DFT results

HfTi3Sn2C6 [P3m1] was studied in r2SCAN, where its softest optical mode frequency at q = 0 (negative if unstable) equals 51.29 cm⁻¹, its mean κ_lat (T = 300 K) equals 49.36 W/(m K), its lattice thermal conductivity perpendicular to the c axis at room temperature equals 65.08 W/(m K) and its lattice thermal conductivity (κxx + κyy + κzz)/3 at room temperature with one isotope per element equals 58.42 W/(m K).

Within r2SCAN, CrSnS2 [C2/m] is found to have a N(EF) of 0.19 per eV per atom.